Calculated properties

Crystal	Symmetry	System	Theory	Remark	Result
cubic CsPbF3(110) covered by hexagonal TaSi2(10-10)	-	-	r²SCAN+rVV10 with HSE06 band edges	this method failed a lab check: a barrier's change between two metals on one substrate	hole barrier 1.90 eV
KCd2AlSe4	I-4, tetragonal	at 2 gigapascals	DFT (r2SCAN)	-	lattice constant a 6.020 Å; lattice constant c 12.65 Å; density 4.396 g/cm³; mean distance to the nearest neighbour 2.526 Å; mean distance from the K site to its 4 nearest neighbours 2.979 Å
tetragonal BaTiO3(100) grown on tetragonal HgCdTe2(001) [zincblende (100)]	-	-	r²SCAN+rVV10	-	work of separation 0.40 J/m²; shortest distance across 2.51 Å; interface dipole -0.17 eV
Fe2RhGa	F-43m	-	DFT (r2SCAN)	-	nearest neighbours (Fe–Fe) 2.55 Å; nearest neighbours (Fe–Ga) 2.55 Å; nearest neighbours (Fe–Rh) 2.55 Å
PtPO2F6	Cmmm, orthorhombic	-	HSE06+D3(BJ)	-	lowest optical phonon at the zone centre (negative if imaginary) -735.2 cm⁻¹
HfZr3O8	P1	-	DFT (r2SCAN)	-	volume 11 Å³/atom
AgSe2O5	C2/c, monoclinic	at a temperature of 300 K	r²SCAN+rVV10	-	lattice thermal conductivity (a) 1.8 W/(m K); lattice thermal conductivity (b) 2.3 W/(m K); lattice thermal conductivity (c) 2.3 W/(m K)
Mg3InGaO6	R3m	at 300 K	DFT (r2SCAN)	-	frequency below which heat is carried (50%) 89 cm-1; frequency below which heat is carried (90%) 265 cm-1
Cd3Cu	Pmm2, orthorhombic	-	hybrid DFT (HSE06)	-	lowest optical phonon at the zone centre (negative if imaginary) 61.26 cm⁻¹
Pb3ZnS4	P4/mmm, tetragonal	-	PET-OMat-S (machine-learned potential)	without LO-TO splitting	highest zone-center phonon frequency 305 cm-1
CrNiRh	Imm2, orthorhombic	-	DFT (r2SCAN)	-	quadrupole coupling size (Ni) 3.33 MHz; highest NQR line (Ni) 1.73 MHz; field gradient Vzz (Rh) 3.71 ×10²¹ V/m²; field gradient's asymmetry (Rh) 0.59
Ba2Nb2TeO10	Pbca, orthorhombic	-	DFT (r2SCAN)	-	distance to the next valence band 0.00 eV
LaAuO2	R-3m, rhombohedral	-	r²SCANh	-	volume 19 Å³/atom
ordered ZrAs0.25P0.75	Pm-3m, cubic	-	DFT (PBEsol)	without LO-TO splitting	highest zone-center phonon frequency 327 cm-1
Mn2Fe3Al4	P-3m1, trigonal	at 12 gigapascals	DFT (PBEsol)	-	change in volume -6.051 %
NbRhGe	F-43m, cubic	-	DFT (PBEsol)	without LO-TO splitting	highest zone-center phonon frequency 247 cm-1